Simulation summary

formula & symmetry & method & result \\
\hline
BaLa$_{2}$Ag$_{3}$ & P4/mmm & r²SCAN & cell volume 178.2 Å³; number of atoms in the cell 6 \\
Hg5SSe4 & R3m & Stillinger-Weber (force field) & cell volume (hexagonal axes) 824.9 Å³; number of atoms in the cell 30 \\
Mg3BN3 & P63/mmc & r²SCAN & cell volume 173.2 Å³; number of formula units Z 2 \\
ScAlZrSe$_{5}$ & P$\bar{1}$ & r²SCAN+rVV10 & cell volume 407.8 Å³; number of atoms in the cell 16 \\
Ta$_{5}$NbRh$_{2}$ & P$\bar{4}$m2 & r²SCAN & cell volume 135.8 Å³; number of formula units Z 1; volume per atom 16.97 Å³ \\
NiCu$_{3}$ & P$\bar{6}$m2 & PET-OMat-S (machine-learned potential) & cell volume 45.93 Å³; number of atoms in the cell 4 \\
YHfGe$_{2}$N$_{5}$ & P2$_{1}$/c & r²SCAN & cell volume 1020 Å³; number of formula units Z 8 \\
Cr$_{5}$Co$_{3}$ & Cmmm & MACE-MPA-0 (machine-learned potential) & cell volume (Z = 2) 177.5 Å³ \\